Zn4STe3 (space group C2/m) / PET-OMat-S (machine-learned potential) / isotropic shear modulus μ (Hill approximation) 21.47 GPa / isotropic Young's modulus in the Voigt–Reuss–Hill (VRH) scheme 54.97 GPa / Poisson's ratio from the Hill-averaged bulk and shear moduli 0.280 / longitudinal wave speed cL in a polycrystal 3.371 km s⁻¹ / transverse acoustic velocity vT in polycrystalline form 1.862 km s⁻¹ / Debye temperature from elastic constants 218.2 K
orthorhombic GaCuSiSe4 (space group Ama2, no. 40) / PET-OMat-S (machine-learned potential) / isotropic shear modulus μ (Hill approximation) 20.50 GPa / isotropic Young's modulus in the Voigt–Reuss–Hill (VRH) scheme 51.48 GPa / maximum zone-centre phonon frequency ω_max of the modelled cell 443.6 cm^-1 / energy difference ΔE with respect to the I-4 ordered configuration 44.10 meV per atom / Poisson's ratio from the Hill-averaged bulk and shear moduli 0.255 / longitudinal wave speed cL in a polycrystal 3.648 km s⁻¹
tetragonal niobium vanadium oxide (NbVO5) (space group P4/nmm, no. 129) / DFT-r2SCAN / isotropic shear modulus μ (Hill approximation) 49.89 GPa / isotropic Young's modulus in the Voigt–Reuss–Hill (VRH) scheme 127.9 GPa / single-crystal elastic constant C11 241.9 GPa / single-crystal elastic constant C12 59.90 GPa / single-crystal elastic constant C13 56.95 GPa
monoclinic cesium magnesium chloride (CsMg2Cl5) (space group C2, no. 5) / DFT-PBEsol / isotropic shear modulus μ (Hill approximation) 3.05 GPa / isotropic Young's modulus in the Voigt–Reuss–Hill (VRH) scheme 7.78 GPa / maximum zone-centre phonon frequency ω_max of the modelled cell 420.0 cm^-1 / Poisson's ratio from the Hill-averaged bulk and shear moduli 0.277 / longitudinal wave speed cL in a polycrystal 2.052 km s⁻¹ / transverse acoustic velocity vT in polycrystalline form 1.140 km s⁻¹
AlOBr (space group Pmmn) / rev-vdW-DF2 / isotropic shear modulus μ (Hill approximation) 32.88 GPa / isotropic Young's modulus in the Voigt–Reuss–Hill (VRH) scheme 80.62 GPa / Poisson's ratio from the Hill-averaged bulk and shear moduli 0.226
La3NiN3 (space group P4/mmm) / MACE-MPA-0 (machine-learned potential) / isotropic shear modulus μ (Hill approximation) 39.76 GPa / isotropic Young's modulus in the Voigt–Reuss–Hill (VRH) scheme 106.2 GPa / single-crystal elastic constant C11 191.1 GPa / single-crystal elastic constant C12 66.05 GPa / single-crystal elastic constant C13 66.92 GPa / single-crystal elastic constant C33 190.6 GPa
Cu2GaAl3 (space group P-4m2) / MACE-MPA-0 (machine-learned potential) / isotropic shear modulus μ (Hill approximation) 43.79 GPa / isotropic Young's modulus in the Voigt–Reuss–Hill (VRH) scheme 113.5 GPa / single-crystal elastic constant C11 153.3 GPa / single-crystal elastic constant C12 56.52 GPa / single-crystal elastic constant C13 68.34 GPa / single-crystal elastic constant C33 141.9 GPa
cubic barium magnesium oxide (BaMg3O4) (space group Pm-3m, no. 221) / vdW-DF2 / isotropic shear modulus μ (Hill approximation) 63.72 GPa / isotropic Young's modulus in the Voigt–Reuss–Hill (VRH) scheme 157.1 GPa / maximum zone-centre phonon frequency ω_max of the modelled cell 546.5 cm^-1 / Poisson's ratio from the Hill-averaged bulk and shear moduli 0.233 / longitudinal wave speed cL in a polycrystal 6.882 km s⁻¹ / transverse acoustic velocity vT in polycrystalline form 4.063 km s⁻¹
cubic intermetallic TaMn4Au (space group F-43m, no. 216) / DFT-r2SCAN (remark: doubtful) / isotropic shear modulus μ (Hill approximation) 81.46 GPa / isotropic Young's modulus in the Voigt–Reuss–Hill (VRH) scheme 200.0 GPa / single-crystal elastic constant C11 207.2 GPa / single-crystal elastic constant C12 79.91 GPa / single-crystal elastic constant C44 96.09 GPa / Poisson's ratio from the Hill-averaged bulk and shear moduli 0.228
tetragonal zirconium vanadium nitride (ZrV2N) (space group P4/nmm, no. 129) / PET-OMat-S (machine-learned potential) / isotropic shear modulus μ (Hill approximation) 75.02 GPa / isotropic Young's modulus in the Voigt–Reuss–Hill (VRH) scheme 199.1 GPa / single-crystal elastic constant C11 313.7 GPa / single-crystal elastic constant C12 152.4 GPa / single-crystal elastic constant C13 121.9 GPa / single-crystal elastic constant C33 307.2 GPa
monoclinic lanthanum yttrium oxide (La3YO8) (space group Cm, no. 8) / MACE-MPA-0 (machine-learned potential) / isotropic shear modulus μ (Hill approximation) 48.58 GPa / isotropic Young's modulus in the Voigt–Reuss–Hill (VRH) scheme 129.8 GPa / Poisson's ratio from the Hill-averaged bulk and shear moduli 0.336 / longitudinal wave speed cL in a polycrystal 5.804 km s⁻¹ / transverse acoustic velocity vT in polycrystalline form 2.884 km s⁻¹ / Debye temperature from elastic constants 390.6 K
trigonal Mo4AsP7 (space group P3m1, no. 156) / PET-OMAD-S (machine-learned potential) / isotropic shear modulus μ (Hill approximation) 64.61 GPa / isotropic Young's modulus in the Voigt–Reuss–Hill (VRH) scheme 167.9 GPa / maximum zone-centre phonon frequency ω_max of the modelled cell 518.9 cm^-1 / mixing enthalpy with respect to P-6m2 MoAs2 and P-6m2 MoP2 2.729 meV per atom / Poisson's ratio from the Hill-averaged bulk and shear moduli 0.299 / longitudinal wave speed cL in a polycrystal 6.252 km s⁻¹